{"formula": "NbV4Mn5", "sg": "P4/mmm", "xc": "r²SCAN", "volume of the conventional unit cell [Å³]": 121.5, "number of formula units Z": 1}
{"formula": "BaMnSn2", "sg": "I4/mmm", "xc": "BLYP", "volume of the conventional unit cell (16 atoms) [Å³]": 537.0}
{"formula": "Na2InRhCl6", "sg": "R3", "xc": "PET-OMat-S+D3(BJ) (machine-learned potential)", "volume of the conventional unit cell (hexagonal axes, Z = 3) [Å³]": 736.1}
{"formula": "ordered YCI0.5Br0.5", "sg": "Cm", "xc": "PBE+D3(BJ)", "volume of the conventional unit cell (12 atoms) [Å³]": 269.5}
{"formula": "Ca3B7C11", "sg": "Amm2", "xc": "r²SCAN", "volume of the conventional unit cell (Z = 2) [Å³]": 485.5, "volume per atom [Å³]": 11.56}
{"formula": "SrLaCoO4", "sg": "I4mm", "xc": "r²SCAN+U", "volume of the conventional unit cell [Å³]": 177.8, "number of atoms in the cell": 14}
{"formula": "NiAg2", "sg": "I4/mmm", "xc": "r²SCAN", "volume of the conventional unit cell (6 atoms) [Å³]": 89.30}
{"formula": "CdPt5Pd2", "sg": "I4/mmm", "xc": "HSE06", "volume of the conventional unit cell (16 atoms) [Å³]": 247.1}